compound, symmetry, functional, reflection dip wavelength λ_dip [nm], reflectance at the dip [%]
Ti₆IrPt, Pm3̄, r²SCAN, 400, 41